Simulation summary

Ga2MgSe4 [P-42m]
functional: r²SCAN
volume of the unit cell: 177.8 Å³
number of formula units Z: 1
volume per atom: 25.40 Å³

CoNi4Pd [P2/m]
functional: PET-OMat-S (machine-learned potential)
cell volume (Z = 1): 69.62 Å³

AuInPd2 [I4/mmm]
functional: r²SCAN
volume of the conventional unit cell: 133.3 Å³
number of atoms in the cell: 8
volume per atom: 16.66 Å³

O6Si2Zr [C2]
functional: PET-OMAD-S (machine-learned potential)
cell volume V: 281.9 Å³
number of atoms in the cell: 18

Al3S6Y [I41/amd]
functional: r2SCAN+rVV10
conventional cell volume (80 atoms): 1626 Å³

GdPt [Pnma]
functional: DFT-LDA
unit cell volume (Z = 4): 169.8 Å³

Au2Ba2F2STe [P4mm]
functional: PET-MAD-S 1.6 (machine-learned potential)
unit-cell volume: 184.3 Å³
number of formula units Z: 1

AsLa4N2Sb2 [C2/m]
functional: r2SCAN+rVV10
cell volume (18 atoms): 542.2 Å³

Pb2PtO2F2 [I4/mmm]
functional: r²SCAN
cell volume (14 atoms): 221.3 Å³
volume per atom: 15.81 Å³

L10 CuNi
functional: GGA-PBEsol
conventional cell volume (2 atoms): 21.59 Å³

alpha-Si3N4 [P31c]
functional: r²SCAN
volume of the unit cell: 292.6 Å³
number of atoms in the cell: 28
volume per atom: 10.45 Å³

IrV [Cmcm]
functional: PET-OMat-S (machine-learned potential)
unit cell volume (Z = 8): 222.6 Å³
volume per atom: 13.91 Å³

WO2I2 [Imm2]
functional: r2SCAN+rVV10
cell volume V (Z = 2): 245.1 Å³

CuSSe [Pmn21]
functional: r²SCAN
unit cell volume (Z = 2): 107.6 Å³

Cu3Sb [I4/mmm]
functional: GGA-PBEsol
unit cell volume: 113.6 Å³
number of atoms in the cell: 8

BaAgBiSe3 [P21/c]
functional: HSE
unit cell volume: 688.1 Å³
number of formula units Z: 4
volume per atom: 28.67 Å³

ReMn2Ga [Fm-3m]
functional: HSE
remark: doubtful: the cells may be in different spin or electronic states, so their differences needn't come from the stated change
cell volume V: 193.3 Å³
number of formula units Z: 4

Ga2Al2PSbAs2 [Pm]
functional: GAM
conventional cell volume: 199.2 Å³
number of atoms in the cell: 8
volume per atom: 24.89 Å³

CdInPd3Si [R3m]
functional: r²SCAN
cell volume (hexagonal axes): 299.5 Å³
number of formula units Z: 3

Ba2MnNbS6 [Fm-3m]
functional: r²SCAN
unit cell volume: 916.0 Å³
number of atoms in the cell: 40
volume per atom: 22.90 Å³

CGa2GeV4 [P-3m1]
functional: GGA-PBEsol
unit cell volume: 103.2 Å³
number of formula units Z: 1

La2HfO5 [Cmcm]
functional: r²SCAN
volume of the unit cell (Z = 4): 562.0 Å³

Pt2BrCl3 [Cmc21]
functional: HSE
unit cell volume: 760.8 Å³
number of formula units Z: 4
volume per atom: 31.70 Å³

KAg2PTe4 [I-42m]
functional: WC
unit cell volume (Z = 2): 500.0 Å³